{"compound": "CrPI", "space_group": "#160", "method": "LDA", "remark": "another spin order may be lower", "net moment per formula unit [μB]": 2.00}
{"compound": "SrEu2Zn", "space_group": "Cmcm", "method": "r2SCAN+rVV10", "net moment [μB/formula unit]": 16.0}
{"compound": "Pd7MoSe16", "space_group": "R-3", "method": "r2SCAN+rVV10", "magnetic moment [μB/formula unit]": 0.00}
{"compound": "Co12Zn2Sb3P4", "space_group": "P-6", "method": "PBE", "remark": "another spin order may be lower", "total magnetic moment per formula unit [μ_B]": 1.55}
{"compound": "NaMnCrF₆", "space_group": "#150", "method": "r2SCAN+U", "remark": "the magnetic order is undecided", "net magnetic moment [μB per formula unit]": 8.00}
{"compound": "SrPd₂Sb", "space_group": "#62", "method": "r2SCAN", "net moment per formula unit [μB]": 0.00}
{"compound": "Ca₈Ge₇MoO₂₄", "space_group": "#2", "method": "r2SCANh", "remark": "the magnetic order is undecided", "net magnetic moment [μB per formula unit]": 2.0}
{"compound": "NaO₃", "space_group": "#44", "method": "r2SCAN", "net magnetic moment [μB per formula unit]": 0.00}
{"compound": "CsTaS3", "space_group": "Cmc21", "method": "r2SCAN+rVV10", "net magnetic moment [μB per formula unit]": 0.00}
{"compound": "CuNdO₂", "space_group": "#141", "method": "PBE+D3(BJ)+U", "remark": "another spin order may be lower", "total magnetic moment [μB per formula unit]": 2.96}
{"compound": "MnCuAs₂", "space_group": "#164", "method": "r2SCAN", "net moment [μB/formula unit]": 0.00}
{"compound": "TlPd2O4", "space_group": "I41/a", "method": "r2SCAN", "net moment [μB/formula unit]": 0.00}